r²SCAN predicts that AuPdV in C2/m, #12 has a maximum on-site magnetic moment of 1.89 μ_B, a saturation magnetisation μ_0M_s of 0.00 T, a spin polarization ratio at the Fermi energy (absolute value) of 0.00 % and a ferromagnetic stabilization energy relative to the lowest competing magnetic order of -185.4 meV per magnetic atom.
r²SCAN predicts that Mg3PdBi in P21/m has a worst-axis ρ<sub>0λ</sub> of 38.2 ×10⁻¹⁶ Ω m².